Computed values

Formula  Symmetry  Method  Absorption of a small sphere in water (400 to 700 nm) [μm²/μm³]  Absorption of a small sphere in water (700 to 1350 nm) [μm²/μm³]
Ca2LaNi  Amm2  r2SCAN  31  6.8
monoclinic AuPd$_8$Sb$_2$  C2/m, No. 12  r2SCAN  19  5.2
hexagonal C$_2$GaHf$_4$Te  P$\bar{6}$m2, No. 187  r2SCAN  18  5.7
Mg4Rh2PdAg  R-3m  r2SCAN  24  5.6
rhombohedral Ga$_4$Ir$_2$LaRu  R$\bar{3}$m, No. 166  r2SCAN  16  5.3
orthorhombic Cu$_4$La$_3$Zn$_4$  Immm, No. 71  r2SCAN  28  3.5
hexagonal Hf$_6$PSi$_2$  P$\bar{6}$2m, No. 189  r2SCAN  16  3.6
Ag2 In1 Tb1  Fm-3m  r2SCAN  18  6.4
MoCo2Zn  Fm-3m  r2SCAN  6.8  1.5
rhombohedral AgMg$_4$Pd$_3$  R$\bar{3}$m, No. 166  r2SCAN  32  1.0
FePt2Cu  Pmmm  r2SCAN  11  4.6
tetragonal Cu$_4$GeSb$_3$Sr$_2$  P$\bar{4}$m2, No. 115  r2SCAN  15  9.1